Computed values

formula; symmetry; functional; result; experimental value
CaZn(TeO3)2; C2/c; r2SCAN and r2SCAN+rVV10; "electronic permittivity 3.42; ionic permittivity 5.56; refractive index 1.85; birefringence 0.093; reflectance below the gap 0.089; electronic polarisability 18.0 Å³ per formula unit"; -
BaCo2(PO4)2·H2O; C2; HSE06 hybrid DFT; "electronic permittivity 2.85; refractive index 1.69; birefringence 0.023; reflectance below the gap 0.065; electronic polarisability 17.1 Å³ per formula unit"; -
InSe3; P1; r2SCAN and r2SCAN+rVV10; "electronic permittivity 8.94; ionic permittivity 4.78; refractive index 2.99; birefringence 0.386; reflectance below the gap 0.249; electronic polarisability 19.6 Å³ per formula unit"; -
BiCu2O4; I41/a; HSE06 hybrid DFT; "electronic permittivity 7.69; refractive index 2.77; birefringence 0.409; reflectance below the gap 0.221; electronic polarisability 13.4 Å³ per formula unit"; -
Li8SiO6; P63cm; r2SCAN meta-GGA; "electronic permittivity 2.62; ionic permittivity 4.16; refractive index 1.62; birefringence 0.008; reflectance below the gap 0.056; electronic polarisability 11.1 Å³ per formula unit"; -
2H-MoSe2; -; r2SCAN0; electronic permittivity 11.3; electronic permittivity = 17.1 (2H, in the basal plane, infrared reflectivity)
LiYF4; I41/a; HSE06 hybrid DFT; "electronic permittivity 2.18; refractive index 1.48; birefringence 0.027; reflectance below the gap 0.037; electronic polarisability 4.80 Å³ per formula unit"; refractive index = 1.448 (at 1053 nm)
Li11ZrSb5; Cm; r2SCAN meta-GGA; "electronic permittivity 9.38; lowest optical vibration at Γ 57 cm⁻¹; highest vibration at Γ, with the longitudinal shift 413 cm⁻¹; mean frequency of the polar vibrations 133 cm⁻¹"; -
cubic Na3AlH6; -; HSE06 hybrid DFT; "electronic permittivity 3.02; refractive index 1.74; birefringence 0.000; reflectance below the gap 0.073; electronic polarisability 10.9 Å³ per formula unit"; -
Cs2CoF6; Fm-3m; HSE06 hybrid DFT; "electronic permittivity 2.21; refractive index 1.49; birefringence 0.000; reflectance below the gap 0.038; electronic polarisability 12.1 Å³ per formula unit"; -
YSc3(BO3)4; P-1; HSE06 hybrid DFT; "electronic permittivity 3.31; refractive index 1.82; birefringence 0.083; reflectance below the gap 0.085; electronic polarisability 21.8 Å³ per formula unit"; -
orthorhombic SmAlO3; -; r2SCAN meta-GGA; electronic permittivity 4.10; -